TiMnRhSi (space group #216) by r2SCAN → energy above the convex hull 65 meV per atom, cohesive energy per atom 5.23 eV atom⁻¹, ρ_calc 7.73 g/cc